Simulation summary

[DFT (r2SCAN)] RhPt2Ge3 [R-3c, rhombohedral]: states at the Fermi level per eV per atom of its element (Rh 4d) = 0.47, states at the Fermi level per eV per atom of its element (Pt 5d) = 0.25, states at the Fermi level per eV per atom of its element (Ge 4s) = 0.061, states at the Fermi level per eV per atom of its element (Ge 4p) = 0.38
[DFT (r2SCAN)] YbAgGa2 [Pnma, orthorhombic]: colour CIELAB (L*) = 79, colour CIELAB (a*) = 2, colour CIELAB (b*) = -4, colour CIELAB (C*) = 5
[DFT (r2SCAN)] NdCo2In [Pmma, orthorhombic]: states at the Fermi level per eV per atom of its element (Nd 5d) = 0.62, states at the Fermi level per eV per atom of its element (Co 3d) = 0.57, states at the Fermi level per eV per atom of its element (In 5s) = 0.033, states at the Fermi level per eV per atom of its element (In 5p) = 0.36
[DFT (r2SCAN)] W6Mo5Fe [P-1, triclinic]: mean Bader charge (W) = -0.09 e, mean Bader charge (Mo) = 0.10 e, mean Bader charge (Fe) = 0.05 e
[DFT (r2SCAN)] Sc2MoO6 [P321]: electron self-trapping energy = 0.38 eV, depth of the self-trapped electron's level = 1.19 eV
[r2SCAN+U+rVV10] CsHg2MnCl8 [P-1, triclinic]: electrons per atom (filled shells, Cs 5p) = 6.0, band centre from the valence band top (filled shells, Cs 5p) = -6.18 eV, electrons per atom (filled shells, Hg 5d) = 9.9, band centre from the valence band top (filled shells, Hg 5d) = -5.58 eV, electrons per atom (filled shells, Mn 3d) = 5.1, band centre from the valence band top (filled shells, Mn 3d) = -3.29 eV
[DFT (r2SCAN)] BaMgAgAs2 [I-4m2, tetragonal]: interband ε2 (0.5 eV) = 18, interband ε2 (0.75 eV) = 11, interband ε2 (1 eV) = 8.1, interband ε2 (1.25 eV) = 6.3, interband ε2 (1.5 eV) = 4.7, interband ε2 (2 eV) = 6.1
[r2SCAN+U shifted to the HSE06 gap] CsCeCr2O8 [C2/m]: refractive index at 589 nm (nearly perpendicular to the bc plane) = 1.81, refractive index at 589 nm (at 5° from c) = 1.89, refractive index at 589 nm (along b) = 1.90